Compound, Space group, Case, Method, Remark, Result
AlGa2P2Sb, I-4m2, -, PET-OMAD-S (machine-learned potential), without LO-TO splitting, maximum zone-center phonon frequency (no LO-TO splitting) 408 cm^-1
Cd2SSe, P-4m2, -0.8% biaxial strain in the (001) plane, PBEsol, -, V/N 26.4 A^3/atom
MoLi3F6, P-3c1, -, r2SCAN+U, the magnetic order is undecided, max. atomic moment 1.77 μ_B; spontaneous magnetization 0.00 T; energy by which FM order is favored over the best competing order 0.0 meV per magnetic atom
AlNb3O6, R-3, -, r2SCAN, -, V/N 12.6 A^3/atom
GaAuY, Pnma, "wavelength: 633, thickness: 10", "PBE, for the best-conducting or the mean polarisation", -, energy of the first plasmon for the polarisation of highest conductivity or averaged over polarisations 12.63 eV
BiLaO2I2, P4mm, "two-dimensional structure, 2 layers", r2SCAN+rVV10, -, cleavage energy E_cl 0.30 J/m²
AlTi3Ge, Pm-3m, -, PBE, -, calculated band-gap energy 0.00 eV
Sc2TlO3Cl3, P-3m1, -, r2SCAN+rVV10, -, formation energy from the elements -2.52 eV/atom